Simulation summary

We ran DFT-r2SCAN on LaMgAg2Al2 (P-3m1) and found that its field gradient Vzz (La) is -3.21 ×10²¹ V/m², its field gradient's asymmetry (La) is 0.00, its quadrupole coupling size (La) is 16.0 MHz, its highest NQR line (La) is 3.43 MHz, its field gradient Vzz (Mg) is -0.15 ×10²¹ V/m² and its field gradient's asymmetry (Mg) is 0.00.

When ThMgSi2 (I4_1/amd) is calculated with DFT-r2SCAN, the colour CIELAB (L*) is 79, the colour CIELAB (a*) is 1, the colour CIELAB (b*) is 3 and the colour CIELAB (C*) is 3.

We ran DFT-HSE06 on triclinic TlSbS2 (remark: it relaxed far from the starting structure) and found that its formation energy is -0.35 eV/atom.

When Sc4BiSbTe2 (P2/m) is calculated with r2SCAN+rVV10, the elastic constant (C11) is 117 GPa, the elastic constant (C12) is 35.5 GPa, the elastic constant (C13) is 49.5 GPa, the elastic constant (C22) is 119 GPa, the elastic constant (C23) is 50.7 GPa and the elastic constant (C33) is 104 GPa.

We ran DFT-r2SCAN on Rh2PtInB (P4/mmm) and found that its permittivity at 633 nm (ε1) is 4.0 and its permittivity at 633 nm (ε2) is 30.

When Te vacancy in TeSe2 (R-3m) is calculated with DFT-HSE06, the transition level above valence band (+4/+3) is 0.39 eV, the transition level below conduction band (+4/+3) is 0.02 eV, the transition level above valence band (+3/+2) is 0.41 eV and the transition level below conduction band (+3/+2) is 0.00 eV.

We ran DFT-r2SCAN on cubic perovskite NaTaO3 and found that its nearest neighbours (Ta–O) is 1.97 Å and its nearest neighbours (Na–O) is 2.79 Å.

When rock-salt TiN (Fm-3m) (+1% biaxial strain in the (111) plane) is calculated with MEAM (force field), the lowest optical phonon at the zone centre (negative if imaginary) is 532.8 cm⁻¹.

We ran r2SCAN shifted to the HSE06 gap+SOC on Bi2O2(SO4) (C2/c) and found that its onset of direct absorption at 1 per μm is 3.90 eV, its calculated onset above band gap is 0.51 eV, its onset of direct absorption at 10 per μm is 3.95 eV, its direct absorption at 589 nm is 0.00 per μm and its efficiency of an ideal solar cell 0.5 μm thick by direct absorption is 0.1 %.

We ran r2SCAN+SOC on p-type transport in 1:2 ordered perovskite Ba3MgTa2O9 and found that its highest power factor over relaxation time (300 K) is 34 ×10¹⁰ W/(m K² s), its highest power factor over relaxation time (600 K) is 51 ×10¹⁰ W/(m K² s) and its highest power factor over relaxation time (900 K) is 58 ×10¹⁰ W/(m K² s).

When BaMg2Zn2Sn2 (R-3m) is calculated with DFT-r2SCAN, the states at the Fermi level is 0.21 per eV per atom.

When Pb2H3I (P-3m1) is calculated with PET-OMat-S (machine-learned potential), the formation energy is 0.16 eV/atom.

We ran r2SCAN+SOC on conduction electrons in BaZnCl4 (Pbcn) and found that its Seebeck coefficient at 600 K (doping 1e+18 per cm³) is -519 μV/K, its Seebeck coefficient at 600 K (doping 1e+19 per cm³) is -325 μV/K, its Seebeck coefficient at 600 K (doping 1e+20 per cm³) is -162 μV/K and its Seebeck coefficient at 600 K (doping 1e+21 per cm³) is -80 μV/K.

We ran MACE-MPA-0 (machine-learned potential) on BeHgS2 (I-42d) and found that its bulk modulus is 64 GPa.

We ran rVV10 on CoPdNi4 (P2/m) and found that its calculated band gap is 0.00 eV.

When ScC2 (C2/m) is calculated with DFT-PBEsol, the mean distance from the Sc site to its 9 nearest neighbours is 2.452 Å.

We ran DFT-r2SCAN on BaSr2(BO3)2 (C2/m) and found that its field gradient Vzz (Ba) is -26.3 ×10²¹ V/m², its field gradient's asymmetry (Ba) is 0.46, its quadrupole coupling size (Ba) is 150 MHz, its highest NQR line (Ba) is 77.6 MHz, its field gradient Vzz (Sr) is 6.28 ×10²¹ V/m² and its field gradient's asymmetry (Sr) is 0.02.

We ran DFT-r2SCAN on La5Pb3 (P6_3/mcm) and found that its states at the Fermi level is 0.51 per eV per atom.

We ran r2SCAN+rVV10 on Fm-3m Pt(100) on F-43m ZnSe(100), fit 2 (remark: this method failed a lab check: work of separation) and found that its work of separation is 2.58 J/m².

When a (100)-oriented Sc2Ti3Si4 surface (P2_1/c) is calculated with DFT-r2SCAN, the surface energy is 1.75 J/m2.

When pyrite-type NiAs2 is calculated with PBEsol+DMFT at 600 K with a fixed double counting, the magnetic ions' share of the states at the poorer edge of the gap by DMFT, taken as 0 if there is no gap or a wide band sets it is 0.00 %.

When Bi2CdS4 (C2/m) is calculated with DFT-HSE06, the calculated band gap is 2.20 eV.

We ran r2SCAN+rVV10 on the MoN(10−10)/Ag(111) interface and found that its work of separation is 1.49 J/m², its work of adhesion (at most twice the metal's surface energy) is 1.49 J/m², its contact angle is 78 degrees and its spacing is 2.04 Å.

We ran DFT-r2SCAN on herderite (CaBe(PO4)F) (T = 600 K) and found that its cubic forces at classical thermal displacements percent of harmonic is 19, its four phonon percent of heat carrying phonons scattering is 15 and its tunnelling percent of conductivity is 33.

When Rh2CuAl3 (P4/mmm) is calculated with DFT-r2SCAN, the colour CIELAB (L*) is 81, the colour CIELAB (a*) is 1, the colour CIELAB (b*) is 13 and the colour CIELAB (C*) is 13.

We ran r2SCAN and r2SCAN+rVV10 on ZnBeTe2 (Pmc2_1) (remark: signs depend on the cell's orientation) and found that its Pockels coefficient (r33) is -2.22 pm/V, its Pockels coefficient (r23) is 1.03 pm/V, its Pockels coefficient (r51) is 0.83 pm/V, its Pockels coefficient (r42) is 0.82 pm/V and its Pockels coefficient (r13) is 0.74 pm/V.

When Ag2Mn3V3O12 (C2/c) is calculated with r2SCAN+U and HSE06, the static dielectric constant is 12.6.

We ran DFT-r2SCAN on Mg2NiIr3Si4 (P-4m2) and found that its field gradient Vzz (Mg) is 0.83 ×10²¹ V/m², its field gradient's asymmetry (Mg) is 0.07, its quadrupole coupling size (Mg) is 3.97 MHz and its highest NQR line (Mg) is 1.19 MHz.

We ran DFT-r2SCAN on a (0001)-oriented CaCu2S2 surface (P-3m1) (terminated by Cu over S, from the bulk band edges) and found that its surface ionization energy is 4.70 eV.

When chalcopyrite ZnSiAs2 (I-42d) is calculated with HSE06+SOC, the undoped Seebeck coefficient (900 K) is -152 μV/K.

We ran r2SCAN+SOC on p-type transport in Sr4Bi2O (P2_1/m) (remark: The undoped crystal's own electrons and holes change the coefficient by 10 μV/K or more up to 10¹⁹ per cm³ at 600 K and up to 10²⁰ at 900 K, and the second set's often at heavier doping and lower temperature too. Those values, of which some even have their sign reversed, hang on the gap, and on giving electrons and holes the same relaxation time. r2SCAN usually makes a gap too narrow. HSE06 gives these bands a gap of 0.14 eV) and found that its Seebeck coefficient at 900 K (doping 1e+18 per cm³) is -88 μV/K, its Seebeck coefficient at 900 K (doping 1e+19 per cm³) is 58 μV/K, its Seebeck coefficient at 900 K (doping 1e+20 per cm³) is 194 μV/K and its Seebeck coefficient at 900 K (doping 1e+21 per cm³) is 65 μV/K.

We ran HSE06+D3 on HgIn2GaS3 (P-3m1) and found that its calculated band gap is 0.12 eV.